Calculated properties

DFT-PBEsol gives GaAl3AsP3 (P3m1) a lowest optical phonon at the zone centre (negative if imaginary) of 60.38 cm⁻¹.